formula & space group & theory & BEEF-vdW ensemble standard deviation of the OH adsorption energy [eV] \\
\hline
Ti$_{17}$Ta$_3$PtAu$_{11}$C$_{16}$(001) surface & Cm & the study of adsorption in BEEF-vdW (on RPBE's structures) & 0.19 \\